Calculated properties

Q: What does DFT (PBEsol) give for the (100) surface plane of PdNiAu6 intermetallic in I4/mmm (4.0 Å slab)?
A: The surface energy is 1.43 J/m².

Q: What does hybrid DFT (HSE06) give for Ir2Co8Ni intermetallic in C2/m?
A: The calculated band gap is 0.00 eV.

Task: estimate the r2SCAN, Reuss's bound at 300 K result for LuZrCo4 intermetallic in F-43m.
Answer: Reuss bulk modulus at 300 K by r2SCAN 173.9 GPa

Task: estimate the DFT (PBEsol) result for CaIrIn intermetallic in Pnma.
Answer: density of states within about 0.4 eV of the Fermi level 0.459 states/eV per atom, shear modulus (Hill average) 30.22 GPa, Young's modulus (Hill average) 81.60 GPa, Poisson's ratio (Hill average) 0.350, longitudinal speed of sound in a polycrystal 3.813 km/s and transverse speed of sound in a polycrystal 1.832 km/s